DFT results

Formula, Space group, Theory, Result
tetragonal CuCoC4N4Se4, "I-4, tetragonal", GGA-PBEsol, cell volume V 591.5 Å³; number of formula units Z 2
α-Pt2Si, -, B3LYP, volume of the conventional unit cell (6 atoms) 96.06 Å³
zinc-blende ZnTe, -, r²SCAN, cell volume (8 atoms) 228.5 Å³
Ta3Ru, Fm-3m, PET-OMAD-S (machine-learned potential), unit cell volume (Z = 4) 261.9 Å³
Ga2Al2PAs3, P-4m2, PET-OMAD-S (machine-learned potential), volume of the conventional unit cell 177.3 Å³; number of formula units Z 1
trigonal PtNiSi, "P3m1, trigonal", GGA-PBEsol, volume of the unit cell 79.21 Å³; number of atoms in the cell 6
rhombohedral PdNiSi4, "R-3m, rhombohedral", GGA-PBEsol, cell volume V (hexagonal axes) 260.5 Å³; number of formula units Z 3
Li4AgAu3Te4, C2/m, GGA-PBEsol, unit-cell volume 596.3 Å³; number of formula units Z 2
orthorhombic Y2Sc5InN8, "C222, orthorhombic", optB86b-vdW, volume of the unit cell 395.6 Å³; number of formula units Z 2
tetragonal TaZnGe2, "P4/mmm, tetragonal", GGA-PBEsol, unit cell volume 64.51 Å³; number of formula units Z 1; volume per atom 16.13 Å³
monoclinic Cs2BrCl5, "P21/m, monoclinic", r2SCAN+rVV10, volume of the conventional unit cell 533.6 Å³; number of formula units Z 2
Nb3Cr2N5, C2/m, GGA-PBE, volume of the unit cell (20 atoms) 202.0 Å³
orthorhombic Ti3AlN, "Cmcm, orthorhombic", r²SCAN, unit cell volume (Z = 4) 276.4 Å³
La8As3NTe4, R-3m, r2SCAN+rVV10, "unit cell volume (hexagonal axes, Z = 3) 1439 Å³"
ZnSb2, C2/c, r²SCAN, volume of the conventional unit cell (48 atoms) 1460 Å³
tetragonal Cs4Hg2Pb9, "I4mm, tetragonal", r²SCAN, cell volume 1324 Å³; number of atoms in the cell 30
In3AlN2As2, P3m1, MACE-MPA-0 (machine-learned potential), cell volume V 164.8 Å³; number of formula units Z 1; volume per atom 20.60 Å³
monoclinic S2F2, "C2, monoclinic", r2SCAN+D4, cell volume 179.5 Å³; number of atoms in the cell 8; volume per atom 22.44 Å³
trigonal HgB2Si8N8, "P-3m1, trigonal", r2SCAN+D3(BJ)-ATM, unit cell volume (Z = 1) 356.6 Å³; volume per atom 18.77 Å³
tetragonal LiMn2O4, -, r²SCAN, unit cell volume 275.8 Å³; number of formula units Z 4
trigonal Nb2W2MoC5, "P3m1, trigonal", PET-OMat-S (machine-learned potential), volume of the conventional unit cell 109.9 Å³; number of atoms in the cell 10; volume per atom 10.99 Å³
tetragonal LiZr3In4, "P4/mmm, tetragonal", r2SCAN+rVV10, cell volume V 165.3 Å³; number of formula units Z 1
monoclinic BaSrGeAs2, "P21, monoclinic", PET-OMAD-S (machine-learned potential), volume of the conventional unit cell 576.0 Å³; number of formula units Z 4
tetragonal SnVGe2, "P-4m2, tetragonal", MACE-MPA-0 (machine-learned potential), unit cell volume 106.5 Å³; number of atoms in the cell 4